Simulation summary

YZn2Al2 intermetallic (space group I4/mmm, no. 139) | DFT-HSE06 | V/N 18 Å³/atom
calcium manganese oxide CaMnO2 (space group Pmmn, no. 59), for T = 300 K | r2SCAN+U | cubic anharmonicity of the forces at classical thermal amplitudes as a percentage of the harmonic term 16 | percentage contribution of four-phonon processes to the scattering of heat-carrying phonons 18 | wave-like tunneling share of κ_L in percent 10
ZrGa3 intermetallic (space group I4/mmm, no. 139) | DFT-r2SCAN | smallest gallium–gallium separation d_min 2.75 Å | Zr–Ga nearest-neighbor distance 2.75 Å
La2Pd4GaAl3 intermetallic (space group P-4m2, no. 115), -2.4% [001] uniaxial strain | DFT-r2SCAN | calculated band gap E_g 0.0 eV
lanthanum tantalum oxide LaTa4O12 (space group Im-3m, no. 229) | DFT-r2SCAN | electric field gradient asymmetry η at the oxygen nucleus 0.23 | abs(C_Q) for O 0.544 MHz | highest O NQR frequency 0.161 MHz
Cs3BAs2 (space group C2/c, no. 15) | r2SCAN with spin–orbit coupling | magnitude of the valence-band spin splitting 0.00 meV | VB spin-splitting coefficient α 0.00 eV Å | CB spin splitting 0.00 meV | linear spin-splitting coefficient of the conduction band 0.00 eV Å
tetragonal In (101)/cubic ZnTe (111)B, lattice match 2 | r2SCAN+rVV10 | shortest nearest-neighbour distance across the interface 2.64 Å | dipole-induced potential shift at the interface -1.09 eV
TiNbSb (space group Pnma) | DFT-r2SCAN | worst-axis ρ_0λ 28.1 ×10⁻¹⁶ Ω m²
Ca2PtN2 (space group I4/mmm), at 600 K | DFT-r2SCAN | lattice contribution to the thermal conductivity parallel to a 4.1 W/m·K | lattice thermal conductivity along [010] 4.1 W/m·K | lattice part of the thermal conductivity along c 5.5 W/m·K
gallium aluminum arsenide GaAl2As3 (space group C222, no. 21) | TASK | hole conductivity effective mass (directional harmonic mean) 0.256 m0
crystalline NbPd/amorphous ZrO2, with 4.5 interfacial O atoms per nm² | r2SCAN with HSE06 band edges (remark: a learned potential made the glass; doubtful) | p-type barrier height 3.681 eV
Hf4RuRh3 intermetallic (space group P4/mmm, no. 123) | DFT-r2SCAN | Hf–Rh nearest-neighbor distance 2.81 Å | Hf–Ru nearest-neighbor distance 2.81 Å
zinc iridium sulfide ZnIr2S4 (space group Fd-3m, no. 227), for T = 600 K | DFT-r2SCAN | 50% thermal conductivity accumulation frequency at 100 nm grain size 73 cm⁻¹ | 90% thermal conductivity accumulation frequency at 100 nm grain size 141 cm⁻¹
RhPd2Be3 (space group P4/mmm) | DFT-r2SCAN | V/N 11 Å³/atom
scandium gold germanide Sc2AuGe (space group P2_1/m, no. 11) | DFT-r2SCAN | elastic stiffness C44 75.1 GPa | elastic stiffness C55 31.6 GPa | elastic stiffness C66 68.1 GPa | elastic stiffness C15 13.9 GPa | elastic stiffness C25 -6.4 GPa | elastic stiffness C35 7.3 GPa
K2Be2PAs (space group P-6m2, no. 187) | DD-RSH-CAM | calculated lowest direct bandgap 1.952 eV
Ta2Mn3Ru intermetallic (space group P6_3/mmc, no. 194) | DFT-r2SCAN | magnetic moment 0.0 μB per atom
potassium magnesium arsenide KMgAs (space group P4/nmm, no. 129) | r2SCAN+rVV10 | phonon cut-off frequency ν_max 329 cm⁻¹ | highest Γ-point LO phonon wavenumber 309 cm⁻¹ | ⟨ω_ph⟩ 162 cm⁻¹ | Debye characteristic temperature from the first moment of the phonon spectrum 311 K | maximum phonon gap width Δω_max 19 cm⁻¹ | zero-point energy (ZPE) 30.2 meV/atom
RuPdSi (space group P4/nmm) | DFT-HSE06 (remark: doubtful: it relaxed to a cell whose proportions differ from the given one's by over 8%) | V/N 15 Å³/atom
Cd2SnO4 (space group Pbam), -1.2% biaxial strain in the (100) plane | MACE-MPA-0 (machine-learned potential) | strain energy per atom 2.633 meV/atom | average in-plane stress (tensile positive) -2.704 GPa
LaZnInSe3 (space group P21/m) | r2SCAN+rVV10 | EFG V_zz (La) -7.16 ×10²¹ V/m² | electric field gradient asymmetry η at the lanthanum nucleus 0.53 | abs(C_Q) for La 35.7 MHz | highest La NQR frequency 7.42 MHz | EFG V_zz (Zn) 2.27 ×10²¹ V/m² | electric field gradient asymmetry η at the zinc nucleus 0.28
BaSr4Ca intermetallic (space group C2/m, no. 12) | DFT-r2SCAN | V/N 56 Å³/atom
strontium silver fluoride SrAg2F11 (space group I4/mcm, no. 140) | DFT-r2SCAN | ΔE_hull 37 meV/atom | energy of cohesion 2.81 eV per atom | crystal density 3.93 g/cc
Sc5Se4S (space group I4/m), (310) surface | DFT-r2SCAN | r2SCAN molecular adsorption energy of NH3 -0.93 eV
cesium gold aluminum bromide CsAuAl2Br8 (space group R-3, no. 148) | r2SCAN+rVV10 | abs(C_Q) for Al 0.178 MHz | highest Al NQR frequency 0.053 MHz
GaAsHBr (space group P3m1, no. 156) | DFT-r2SCAN | calculated Kane energy E_P of the lowest direct interband transition 9.73 eV
lithium palladium antimonide LiPd2Sb (space group Fm-3m, no. 225) | mBEEF | DOS within ~0.2 eV of E_F 0.376 states/eV per atom | average Fermi velocity 8.683 10⁵ m/s
SrPd12P6 (space group R-3m) | DFT-r2SCAN | ε_1 at 633 nm -1.7 | ε″(633 nm) 14
nickel vanadium sulfide Ni2VS4 (space group Imma, no. 74) | DFT-r2SCAN | ΔE_f -0.7 eV per atom
powellite (calcium molybdate), electrons as charge carriers | HSE06 with spin–orbit coupling | thermopower at 600 K for a doping level of 1e+18 cm⁻³ -713 μV/K | thermopower at 600 K for a doping level of 1e+19 cm⁻³ -515 μV/K | thermopower at 600 K for a doping level of 1e+20 cm⁻³ -319 μV/K | thermopower at 600 K for a doping level of 1e+21 cm⁻³ -138 μV/K
rubidium tetrachlorogallate (space group Pnma, no. 62) | r2SCAN+rVV10 | band gap pressure coefficient 44.2 meV/GPa | calculated band gap volume deformation potential -0.66 eV | calculated logarithmic volume derivative of the minimum direct bandgap -0.74 eV | B 14.9 GPa
hafnium iron gallium silicide Hf3Fe3Ga2Si (space group P-62m, no. 189) | DFT-r2SCAN | ΔE_f -0.5 eV per atom